With HSE06+D3(BJ), we obtain for C18H14O2S2 (P-1) a unit cell volume (Z = 1) of 374.4 Å³.